At the r2SCAN level, La₂ScAg₃Sn₄ [No. 115] shows a Fermi-level DOS projected onto La 5d orbitals (per eV per La atom) of 0.42, a Fermi-level DOS projected onto La 4f orbitals (per eV per La atom) of 0.050, a Fermi-level DOS projected onto Sc 3d orbitals (per eV per Sc atom) of 0.46, a Fermi-level DOS projected onto Ag 4d orbitals (per eV per Ag atom) of 0.031, a Fermi-level DOS projected onto Sn 5s orbitals (per eV per Sn atom) of 0.029 and a Fermi-level DOS projected onto Sn 5p orbitals (per eV per Sn atom) of 0.12.
According to r2SCAN, TbCoSi₃ [No. 107] has a Fermi-level DOS projected onto Tb 5d orbitals (per eV per Tb atom) of 0.21, a Fermi-level DOS projected onto Co 3d orbitals (per eV per Co atom) of 0.42 and a Fermi-level DOS projected onto Si 3p orbitals (per eV per Si atom) of 0.20.
At the r2SCAN+rVV10 level, NbBeBi [Cmcm] shows a Fermi-level DOS projected onto Nb 4d orbitals (per eV per Nb atom) of 0.58, a Fermi-level DOS projected onto Bi 6s orbitals (per eV per Bi atom) of 0.022 and a Fermi-level DOS projected onto Bi 6p orbitals (per eV per Bi atom) of 0.32.
According to r2SCAN, LaY₂Mg₃ [No. 123] has a Fermi-level DOS projected onto La 5d orbitals (per eV per La atom) of 1.85, a Fermi-level DOS projected onto La 4f orbitals (per eV per La atom) of 0.18 and a Fermi-level DOS projected onto Y 4d orbitals (per eV per Y atom) of 1.75.